DFT results

| formula | space group | theory | remark | total spin moment [μB/formula unit] |
|---|---|---|---|---|
| SnFeLaCaO6 | Pc | r2SCAN+U | - | 0.00 |
| Mn2Co3PtNi2 intermetallic | Cmmm | DFT (PBEsol) | another spin order may be lower | 8.60 |
| GaCdSbTe | R3m | HSE06+D3 | - | 0.00 |
| ZrCoNiSi2 (zirconium cobalt nickel silicide) | I-4m2 | HISS | other calculations of this phase find no net moment | 1.67 |
| Fe2ScSiC | Cmcm | DFT (r2SCAN) | - | 0.00 |
| SrYGaTe4 (strontium yttrium gallium telluride) | C2/m | DFT (r2SCAN) | - | 0.00 |
| NiMoN2 (nickel molybdenum nitride) | R3m | DFT (r2SCAN) | - | 0.00 |
| Ti6ON5 | C2/m | DFT (r2SCAN) | - | 0.00 |
| CaBi2SiO6 | Pnma | DFT (r2SCAN) | - | 0.00 |
| Ti6Sn7O26 (titanium tin oxide) | P-421m | DFT (r2SCAN) | - | 0.00 |
| Ca4CoO5 (calcium cobalt oxide) | I4/m | r2SCAN+U+rVV10 | - | 0.00 |
| Sc2MnNbO7 (scandium manganese niobium oxide) | Cm | TPSS | another spin order may be lower | 4.00 |
| farringtonite-type cobalt phosphate | - | r2SCAN+U+rVV10 | - | 0.00 |
| HfTaReNi intermetallic | F-43m | DFT (r2SCAN) | - | 0.00 |
| RbUO3 | Pm-3m | PBE0 | other calculations of this phase find no net moment | 1.0 |
| Fr2NaLaCl6 (francium sodium lanthanum chloride) | P-3m1 | r2SCAN0 | - | 0.00 |